Calculated properties

Formula	Symmetry	Method	Remark	ΔE_f [eV per atom]
CaTi2SnO6	Amm2	PBEsol	-	-2.80
LaIrCuIn5	Imm2	r2SCAN	-	-0.38
Cs2RbPuF6	Fm-3m	r2SCAN	-	-3.39
Ti3TaCN3	P4/mmm	PBEsol	-	-1.56
Zr6MnFeCo9ZnSn6	P1	r2SCAN	-	-0.26
Hf3Zr2In	Cmmm	r2SCAN	-	-0.12
Zr6MoW3	Amm2	PBEsol	doubtful: it relaxed to a cell whose proportions differ from the given one's by over 8%	0.14
Ba3Cu2Ga4	P-6m2	r2SCAN	-	-0.36